First-principles data

PdCo3Cu2Se8 [R3m, no. 160] by r2SCAN → permittivity at 633 nm (ε1) 4.1, permittivity at 633 nm (ε2) 19
Zn5Ce [P6/mmm, no. 191] by r2SCAN → permittivity at 633 nm (ε1) -2.9, permittivity at 633 nm (ε2) 24
HgPbO [P4/nmm, no. 129] by r2SCAN+rVV10 → permittivity at 633 nm (ε1) 16, permittivity at 633 nm (ε2) 1.6
Pt2Mg3Ba [C2/m, no. 12] by r2SCAN → permittivity at 633 nm (ε1) -9.8, permittivity at 633 nm (ε2) 14
In2YCa [P4/mmm, no. 123] by r2SCAN → permittivity at 633 nm (ε1) 0.13, permittivity at 633 nm (ε2) 26
Ni2CoS4 [Imma] by r2SCAN → permittivity at 633 nm (ε1) 2.0, permittivity at 633 nm (ε2) 20
Au4Pd3Sc2 [C2/m, no. 12] by r2SCAN → permittivity at 633 nm (ε1) 4.0, permittivity at 633 nm (ε2) 18
Nb5Sb [Cmmm, no. 65] by r2SCAN → permittivity at 633 nm (ε1) -4.8, permittivity at 633 nm (ε2) 28